DFT results

At the r²SCAN+rVV10 shifted to the HSE06 gap level, rhombohedral KPbSCl in No. 160 shows a refractive index at long wavelengths of 2.18, an electronic permittivity of 4.75, a refractive index at 589 nm of 2.29, a birefringence at long wavelengths of 0.127, a birefringence at 589 nm of 0.161 and a Abbe number of 14. According to r²SCAN shifted to the HSE06 gap, double perovskite Pb2MgTeO6 in No. 225 has a refractive index at long wavelengths of 2.22, an electronic permittivity of 4.91, a refractive index at 589 nm of 2.28, a Abbe number of 26, an onset of direct absorption at 1 per μm of 4.38 eV and a calculated onset above band gap of 0.24 eV. At the r²SCAN+rVV10 shifted to the HSE06 gap level, Na4Dy3ErSe8 in R-3m shows a refractive index at long wavelengths of 2.37, an electronic permittivity of 5.63, a refractive index at 589 nm of 2.53, a birefringence at long wavelengths of 0.133, a birefringence at 589 nm of 0.181 and an onset of direct absorption at 1 per μm of 3.57 eV. According to r²SCAN+U shifted to the HSE06 gap, Cs2TlNiOF5 in I4mm has a refractive index at long wavelengths of 1.71, an electronic permittivity of 2.92, a refractive index at 589 nm of 1.74, a birefringence at long wavelengths of 0.135, a birefringence at 589 nm of 0.149 and a Abbe number of 26. According to r²SCAN+rVV10 shifted to the HSE06 gap, monoclinic Tl3Sc2UTe6 in No. 12 has a refractive index at long wavelengths of 3.37, an electronic permittivity of 11.4, a refractive index at 589 nm of 3.76, a birefringence at long wavelengths of 0.159, a birefringence at 589 nm of 0.363 and an onset of direct absorption at 1 per μm of 0.88 eV. According to r²SCAN+U shifted to the HSE06 gap, Bi2MoSbO8 in Cmmm has a refractive index at long wavelengths of 2.49, an electronic permittivity of 6.20, a refractive index at 589 nm of 2.79, a birefringence at long wavelengths of 0.420, a birefringence at 589 nm of 0.595 and an onset of direct absorption at 1 per μm of 2.30 eV. According to r²SCAN shifted to the HSE06 gap, NaLiZn2H6 in C2/c has a refractive index at long wavelengths of 1.81, an electronic permittivity of 3.28, a refractive index at 589 nm of 1.86, a birefringence at long wavelengths of 0.068, a birefringence at 589 nm of 0.081 and a Abbe number of 22. According to r²SCAN shifted to the HSE06 gap, monoclinic Na3U2VSe6 in No. 12 has a refractive index at long wavelengths of 2.89, an electronic permittivity of 8.36, a refractive index at 589 nm of 2.41, a birefringence at long wavelengths of 1.101, a birefringence at 589 nm of 0.723 and an onset of direct absorption at 1 per μm of 0.93 eV. According to r²SCAN shifted to the HSE06 gap, SrNb2O6 in P63/mcm has a refractive index at long wavelengths of 2.03, an electronic permittivity of 4.10, a refractive index at 589 nm of 2.08, a birefringence at long wavelengths of 0.131, a birefringence at 589 nm of 0.145 and a Abbe number of 29. According to r²SCAN+U+rVV10 shifted to the HSE06 gap, monoclinic CrN6H18I7 in No. 12 has a refractive index at long wavelengths of 2.23, an electronic permittivity of 4.99, a refractive index at 589 nm of 2.61, a birefringence at long wavelengths of 0.940, a birefringence at 589 nm of 1.588 and an onset of direct absorption at 1 per μm of 2.50 eV. According to r²SCAN+U shifted to the HSE06 gap, monoclinic SrCoPaO5 in No. 15 has a refractive index at long wavelengths of 1.99, an electronic permittivity of 3.95, a refractive index at 589 nm of 2.06, a birefringence at long wavelengths of 0.077, a birefringence at 589 nm of 0.084 and a Abbe number of 18. According to r²SCAN+rVV10 shifted to the HSE06 gap, KPb2InCl6 in R3 has a refractive index at long wavelengths of 1.99, an electronic permittivity of 3.98, a refractive index at 589 nm of 2.08, a birefringence at long wavelengths of 0.006, a birefringence at 589 nm of 0.009 and a Abbe number of 16. According to r²SCAN+rVV10 shifted to the HSE06 gap, monoclinic YBiS3 in No. 11 has a refractive index at long wavelengths of 2.73, an electronic permittivity of 7.45, a refractive index at 589 nm of 2.98, a birefringence at long wavelengths of 0.241, a birefringence at 589 nm of 0.315 and an onset of direct absorption at 1 per μm of 2.73 eV. According to r²SCAN+rVV10 shifted to the HSE06 gap, monoclinic Tl2ThBr4Cl2 in No. 12 has a refractive index at long wavelengths of 2.00, an electronic permittivity of 4.00, a refractive index at 589 nm of 2.06, a birefringence at long wavelengths of 0.045, a birefringence at 589 nm of 0.051 and a Abbe number of 22. According to r²SCAN shifted to the HSE06 gap, orthorhombic BeSeO3·H2O in No. 19 has a refractive index at long wavelengths of 1.70, an electronic permittivity of 2.89, a refractive index at 589 nm of 1.72, a birefringence at long wavelengths of 0.105, a birefringence at 589 nm of 0.112 and a Abbe number of 49. At the r²SCAN+rVV10 shifted to the HSE06 gap level, NaPb2BiSe4 in P2/m shows a refractive index at long wavelengths of 4.13, an electronic permittivity of 17.0, a refractive index at 589 nm of 5.48, a birefringence at long wavelengths of 0.227, a birefringence at 589 nm of 1.343 and an onset of direct absorption at 1 per μm of 0.96 eV.